Simulation summary

## WNiSi (Amm2)
DFT-PBE results
cell volume V (24 atoms): 300.9 Å³